## Ag3HfS4 (space group P-43m)
r2SCAN+rVV10 results
mean Bader basin volume (Ag): 23.2 Å³
mean Bader basin volume (Hf): 13.3 Å³
mean Bader basin volume (S): 32.1 Å³

## Th5Pb4 (space group P63/mcm)
r2SCAN results
mean Bader basin volume (Th): 28.1 Å³
mean Bader basin volume (Pb): 34.3 Å³

## Ti3Ru4Al (space group R-3m)
r2SCAN results
mean Bader basin volume (Ti): 9.0 Å³
mean Bader basin volume (Ru): 20.0 Å³
mean Bader basin volume (Al): 6.0 Å³

## Sc3Ir (space group Immm)
r2SCAN results
mean Bader basin volume (Sc): 15.3 Å³
mean Bader basin volume (Ir): 35.3 Å³

## NpB12 (space group Fm-3m)
r2SCAN results
mean Bader basin volume (Np): 16.0 Å³
mean Bader basin volume (B): 7.4 Å³

## Nb4SnC2Sb (space group P-6m2)
r2SCAN results
mean Bader basin volume (Nb): 13.7 Å³
mean Bader basin volume (Sn): 24.7 Å³
mean Bader basin volume (C): 11.9 Å³
mean Bader basin volume (Sb): 24.3 Å³

## RhHfTe4 (space group P2/m)
r2SCAN+rVV10 results
mean Bader basin volume (Rh): 17.6 Å³
mean Bader basin volume (Hf): 14.5 Å³
mean Bader basin volume (Te): 34.1 Å³

## CaIrGaSn (space group C2/m)
r2SCAN results
mean Bader basin volume (Ca): 13.9 Å³
mean Bader basin volume (Ir): 26.3 Å³
mean Bader basin volume (Ga): 18.9 Å³
mean Bader basin volume (Sn): 24.3 Å³

## RbIrCdIn2 (space group P4/mmm)
r2SCAN results
mean Bader basin volume (Rb): 27.5 Å³
mean Bader basin volume (Ir): 28.2 Å³
mean Bader basin volume (Cd): 28.8 Å³
mean Bader basin volume (In): 29.6 Å³

## C16H12F3N3O3S (space group P-1)
r2SCAN+rVV10 results
mean Bader basin volume (C): 9.8 Å³
mean Bader basin volume (H): 5.7 Å³
mean Bader basin volume (O): 18.2 Å³
mean Bader basin volume (N): 14.2 Å³
mean Bader basin volume (S): 4.8 Å³
mean Bader basin volume (F): 15.0 Å³

## Ba2InIrO6 (space group C2/m)
r2SCAN results
mean Bader basin volume (Ba): 22.5 Å³
mean Bader basin volume (In): 11.1 Å³
mean Bader basin volume (Ir): 11.0 Å³
mean Bader basin volume (O): 12.9 Å³

## Fe5Pt (space group Cmmm)
r2SCAN results
mean Bader basin volume (Fe): 11.3 Å³
mean Bader basin volume (Pt): 18.9 Å³

## Mg3Pt4Cu (space group P4/mmm)
r2SCAN results
mean Bader basin volume (Mg): 5.0 Å³
mean Bader basin volume (Pt): 23.1 Å³
mean Bader basin volume (Cu): 11.5 Å³

## Na2Hg3S4 (space group Pbca)
r2SCAN results
mean Bader basin volume (Na): 9.8 Å³
mean Bader basin volume (Hg): 25.4 Å³
mean Bader basin volume (S): 30.2 Å³

## K2TbYSe4 (space group P2/m)
r2SCAN+rVV10 results
mean Bader basin volume (K): 21.2 Å³
mean Bader basin volume (Tb): 17.0 Å³
mean Bader basin volume (Y): 15.3 Å³
mean Bader basin volume (Se): 38.5 Å³

## CuFe3(PO4)4 (space group Pm)
r2SCAN+U results
mean Bader basin volume (Cu): 9.7 Å³
mean Bader basin volume (Fe): 8.0 Å³
mean Bader basin volume (P): 2.8 Å³
mean Bader basin volume (O): 14.7 Å³

## La3Ni2PtSn3 (space group P-62m)
r2SCAN results
mean Bader basin volume (La): 22.3 Å³
mean Bader basin volume (Ni): 20.1 Å³
mean Bader basin volume (Pt): 24.2 Å³
mean Bader basin volume (Sn): 24.6 Å³

## Sr3FeSb2O9 (space group C2/m)
r2SCAN+U results
mean Bader basin volume (Sr): 16.4 Å³
mean Bader basin volume (Fe): 8.7 Å³
mean Bader basin volume (Sb): 8.6 Å³
mean Bader basin volume (O): 13.3 Å³

## C6H5BF2O2 (space group P21/c)
r2SCAN+rVV10 results
mean Bader basin volume (C): 10.2 Å³
mean Bader basin volume (H): 4.1 Å³
mean Bader basin volume (B): 2.1 Å³
mean Bader basin volume (O): 18.9 Å³
mean Bader basin volume (F): 14.8 Å³

## La3YBi4 (space group Cmmm)
r2SCAN+rVV10 results
mean Bader basin volume (La): 24.9 Å³
mean Bader basin volume (Y): 18.4 Å³
mean Bader basin volume (Bi): 46.9 Å³

## Cs2NaLuAs2 (space group Ibam)
r2SCAN+rVV10 results
mean Bader basin volume (Cs): 40.7 Å³
mean Bader basin volume (Na): 10.4 Å³
mean Bader basin volume (Lu): 17.6 Å³
mean Bader basin volume (As): 47.4 Å³

## Nb12Al3Sb (space group Pmmm)
r2SCAN results
mean Bader basin volume (Nb): 17.8 Å³
mean Bader basin volume (Al): 15.1 Å³
mean Bader basin volume (Sb): 23.6 Å³

## TlAgUTe3 (space group Cmcm)
r2SCAN+rVV10 results
mean Bader basin volume (Tl): 30.8 Å³
mean Bader basin volume (Ag): 21.6 Å³
mean Bader basin volume (U): 22.5 Å³
mean Bader basin volume (Te): 38.2 Å³

## Zr6NiBi2 (space group P-62m)
r2SCAN results
mean Bader basin volume (Zr): 18.8 Å³
mean Bader basin volume (Ni): 22.2 Å³
mean Bader basin volume (Bi): 32.2 Å³